Computed values

A random alloy of (Bi$_{0.6335}$As$_{0.3665}$)$_2$Te$_3$ (space group R$\bar{3}$m) was studied in HSE, where its gap from the valence-band maximum to the conduction-band edge at zone-boundary k = (0.5, 0, 0.5) equals 1.07 eV and its energy gap E$_g$ from the VBM to the CB valley at k ≈ (0.13, 0.13, 0) equals 1.10 eV.